First-principles data

- L21 AlCo₂Ti: LAK (remark: doubtful) magnetization M 0.25 μB per atom [experiment: saturation moment per atom 0.177 μB (at 4.2 or 5 K)]
- Rh₂Y₃Si₃ (Cmcm): r2SCAN avg. Bader charge (Y) 1.65 e, avg. Bader charge (Rh) -1.30 e, avg. Bader charge (Si) -0.78 e
- Sr2PuCl8 (C2/m): r2SCAN+U E_f -2.44 eV atom⁻¹
- Sc₆SiSe₅ (C2/m): r2SCAN bare conduction-electron plasma energy E_p 3.68 eV, lowest unscreened intraband plasma energy over electric-field directions 3.37 eV, ħω of the lowest plasmon 18.25 eV, solar absorptance of an opaque sample 55 %, visible transmittance T_vis at a film thickness of 10 nm 57 %, hyperbolic bandwidth 0.00 eV
- ZnCd₇Te₈ (F4̄3m): r2SCAN temperature coefficient of the band gap at 300 K -0.31 meV/K, zero-point renormalization of the band gap -47 meV, band gap renormalization at 300 K -120 meV, temperature-induced bandgap shift from 0 K to 300 K -73 meV, ⟨ε_∞⟩ 7.60
- C₁₆H₁₁MnN₄O₃ (P1̄): r2SCAN+rVV10 average electron effective mass 12.00 m₀
- Al₂MgSe₄ (I4̄2m), temperature: 300 K: r2SCAN+rVV10 median speed of the phonons responsible for heat conduction along the easiest heat-flow direction 1.8 km/s, median lifetime of heat-carrying phonons along the direction of highest thermal conductivity 23 ps
- C₆H₆IP (P2₁/m): HSE03 calculated direct band gap 3.644 eV
- wurtzite ZnO (P63mc), +2.4% biaxial strain in the (10-10) plane: HSE06 calculated direct band gap 2.363 eV, ⟨σ_∥⟩ (tension positive) 4.886 GPa [experiment: unstrained ZnO (wurtzite, P63mc): band gap 3.37 eV]
- OsCsO₃N (Pnma): HSE06 calculated E_g^dir 4.40 eV
- TaZrN (P3m1): r2SCAN bulk modulus B 230 GPa
- TmSrCsBr₆ (P312): r2SCAN+rVV10 (remark: 4f levels left out) formation energy relative to the convex hull 53 meV atom⁻¹, D_calc 3.88 g/cm3
- InBiSe₃ (R3m): r2SCAN shifted to the HSE06 gap + SOC ordinary index n_o at 589 nm (E ⊥ c) 5.24, refractive index n_c at 589 nm 5.14
- ReKF₆ (R3̄m): r2SCAN average electron effective mass 7.60 m₀
- AlHg₂CuSe₄ (I4̄): r2SCAN bulk modulus B 59 GPa
- La3SnN (P63/mmc), 119Sn Mössbauer spectrum: r2SCAN+rVV10 isomer shift (IS) at the Sn site relative to CaSnO₃ or SnO₂ 1.77 mm/s, Sn quadrupole splitting -0.02 mm/s, EFG V_zz (Sn) 0.22 ×10²¹ V/m², electric field gradient asymmetry η at the tin nucleus 0.00
- YKGeSe₄ (P2₁): r2SCAN+rVV10 atomic volume 28.1 Å^3/atom
- MoVCr₂O₆ (R3): r2SCAN+U root-mean-square displacement of chromium along the c axis at 298 K 0.057 Å, √⟨u_⊥c²⟩ of Cr at 298 K 0.055 Å, root-mean-square displacement of vanadium along the c axis at 298 K 0.058 Å, √⟨u_⊥c²⟩ of V at 298 K 0.057 Å, root-mean-square displacement of molybdenum along the c axis at 298 K 0.056 Å, √⟨u_⊥c²⟩ of Mo at 298 K 0.054 Å
- MgCdTe2 (I-42d), electrons: r2SCAN + SOC S at carrier concentration 1e+18 cm⁻³ and T = 900 K -410 uV/K, S at carrier concentration 1e+19 cm⁻³ and T = 900 K -221 uV/K, S at carrier concentration 1e+20 cm⁻³ and T = 900 K -85 uV/K
- GaZn₂Y₃, (110)-oriented slab, ca. 8 Å thick: HSEsol density of states N(E) averaged over approximately E_F ± 0.2 eV 0.559 states/eV per atom
- InZn₂Sr (F4̄3m), same cell size and shape as SrMg₂In: PBEsol density of states N(E) averaged over approximately E_F ± 0.2 eV 0.491 states/eV per atom, polarization-averaged intraband plasma energy 6.001 eV, ρ × λ (directional average) 12.79 10⁻¹⁶ Ω m²
- BiNa₅Te₄ (Immm): r2SCAN+rVV10 shifted to the HSE06 gap RI (long-wavelength limit) 2.69, electronic dielectric constant 7.24, refractive index n (λ = 589 nm) 3.39, birefringence in the long-wavelength limit 0.135, optical birefringence at 589 nm 0.381, direct optical absorption onset E_onset at 1 μm⁻¹ 1.99 eV
- Sn₄Pd (Ccce): the Boltzmann equation for a metal (on r2SCAN's electron-phonon coupling, with PBEsol's spin-orbit correction) electronic mean free path ℓ at T = 300 K from r²SCAN, with any spin–orbit coupling correction included 6.8 nm, intrinsic (phonon-limited) resistivity ρ at 300 K 32.95 μΩ-cm, ρ(300 K) for 8 nm × 8 nm wire (r2SCAN, SOC-corrected where applicable) 50.1 μΩ-cm, r2SCAN Drude scattering time τ of electrons at 300 K, including any SOC correction 8.0 fs, resistivity along the most resistive direction divided by that along the least resistive (r²SCAN, any spin-orbit correction included) 1.12, phonon-limited resistivity at 300 K along the most conductive direction (r2SCAN, with any spin-orbit correction) 31.20 μΩ-cm
- (001)-oriented C₆H₆Cl₂FeN₂S₂ surface (C2/c), top layer S, then H: r2SCAN+rVV10 surface energy γ 0.15 J/m^2